DFT results

Q: What does r2SCAN meta-GGA give for intermetallic BaMg5Sn2 (space group Immm)?
A: The distance to the convex hull is 23 meV/atom, the cohesive energy E_c is 2.48 eV atom⁻¹, the total density of states (TDOS) at E_F is 0.23 per eV per atom, the bare Sommerfeld coefficient is 4.40 mJ/(mol K²), the mass density is 3.76 g/cm³ and the energy of formation including the spin-orbit interaction is -0.341 eV atom⁻¹.

Task: estimate the r2SCAN+rVV10 result for Rb3Cu2Br2Cl5 (space group I4/mmm).
Answer: distance to the convex hull 17 meV/atom, cohesive energy E_c 3.17 eV atom⁻¹, total density of states (TDOS) at E_F 0.20 per eV per atom, bare Sommerfeld coefficient 5.8 mJ/(mol K²) and mass density 3.87 g/cm³